Computed values

At the r2SCAN level, AgPdIn₂Bi₂ (F222) shows a volume of the unit cell of 566.8 Å³ and a number of formula units Z of 4. According to vdW-DF, Ca4Si2Se7S (Pm) has a unit cell volume (14 atoms) of 379.4 Å³. According to AM05, Zn₂SSe (F4̄3m) has a unit cell volume (64 atoms) of 1336 Å³. At the HSE06 level, Cd2MoO4(SeO3) (P21) shows a cell volume V of 363.2 Å³, a number of atoms in the cell of 22 and a volume per atom of 16.51 Å³. At the HISS level, Mg₃BN₃ (P4/mmm) shows a unit cell volume (Z = 1) of 73.81 Å³. At the r2SCAN level, orthorhombic perovskite CaZrS₃ shows a volume of the conventional unit cell (Z = 4) of 445.2 Å³. According to r2SCAN, WNiPt (Ama2) has a cell volume V of 164.9 Å³, a number of formula units Z of 4 and a volume per atom of 13.74 Å³. According to TM, ScGa₂Al₃ (P4̄m2) has a unit cell volume (Z = 1) of 104.9 Å³.